Calculated properties

At the r²SCAN level, Ba2EuReO6 (I4/m) shows an interband part of Im ε(ω) at a photon energy of 0.5 eV of 22, an interband part of Im ε(ω) at a photon energy of 0.75 eV of 14, an interband part of Im ε(ω) at a photon energy of 1 eV of 1.4, an interband part of Im ε(ω) at a photon energy of 1.25 eV of 0.01, an interband part of Im ε(ω) at a photon energy of 1.5 eV of 0.00 and an interband part of Im ε(ω) at a photon energy of 2 eV of 0.00.
According to r²SCAN, S3 Sr1 (P-421m, no. 113) has a hole effective mass in the ab plane of 2.2 m_0 and a mh* (∥ c) of 2.8 m_0.
At the r2SCAN+rVV10 level, a film of trigonal PtSe2(0001) on hexagonal Be(0001) shows a work of separation of 0.452 J/m2, a minimum distance across the interface d_min of 2.31 Å and a Φ(film) − Φ(substrate) of -0.485 eV.
At the r²SCAN level, Ba2 Ir1 Ni1 Zn6 (R-3m, no. 166) (+2% axial strain in the [1-100] direction) shows a mean density of states in a window of roughly ±0.2 eV centred on EF of 0.284 states/eV per atom, a strain energy of 1.165 meV atom⁻¹ and a tension-positive uniaxial stress of 0.865 GPa.
At the r2SCAN+U shifted to the HSE06 gap level, Mg2 Mn1 O6 Pu1 (R3, no. 146) shows a RI (long-wavelength limit) of 2.36, an ε∞ of 5.57, an index of refraction n for 589 nm light of 2.64, a static electronic birefringence of 0.102, a refractive-index anisotropy at 589 nm of 0.166 and a direct optical absorption onset E_onset at 1 μm⁻¹ of 2.61 eV.
According to r²SCAN, V_Zn[0] in Cr4 Ni1 S8 Zn1 (F-43m, no. 216) (Zn-rich regime) has an unrelaxed defect formation energy of 3.03 eV and a change in net magnetisation of -2 μB.
According to r²SCAN, Fe1 Ir1 Ni2 (Pmmn, no. 59) has a lightness (L*) of 85, an a* coordinate in CIELAB color space of -1, a b* of -1 and a chroma in the CIE L*a*b* colour space of 1.
According to r2SCAN+U+rVV10, Br6 Na2 Tl1 V1 (P1, no. 1) has an electron effective mass m* of 5.10 m_0.
At the HSE06 + SOC level, electrons in ZnMoO4 (P2/c) shows a thermopower at 600 K for a doping level of 1e+18 cm⁻³ of -621 μV K⁻¹, a thermopower at 600 K for a doping level of 1e+19 cm⁻³ of -424 μV K⁻¹, a thermopower at 600 K for a doping level of 1e+20 cm⁻³ of -234 μV K⁻¹ and a thermopower at 600 K for a doping level of 1e+21 cm⁻³ of -88 μV K⁻¹.
At the PBEsol level, O5 Sc2 Ti1 (Cmcm, no. 63) shows a frequency of the lowest Γ-point optical mode (negative values denote imaginary frequencies) of 101.2 cm⁻¹, a ⟨ε∞⟩ of 4.832, a lattice thermal conductivity (κxx + κyy + κzz)/3 at 300 K of 8.378 W/(m·K), an isotropic average of the lattice thermal conductivity tensor at 300 K in the absence of isotopic disorder of 8.389 W/(m·K) and an orientationally averaged refractive index in the long-wavelength limit of 2.198.
According to PBEsol, K2TeCl4Br2 (I4/mmm) has an electron effective mass m* of 0.45 m_0.
At the r2SCAN+U level, Nb2 O9 Ra3 V1 (P-3m1, no. 164) shows an absolute value of the spin moment μS at the V site (SOC included) of 2.12 μB.